DFT results

In$_6$Y$_5$Ca (space group Immm, no. 71) | r2SCAN | absorption cross section per unit volume of a small sphere in water from 400 to 700 nm: 14 μm²/μm³ | absorption cross section per unit volume of a small sphere in water from 700 to 1350 nm: 4.1 μm²/μm³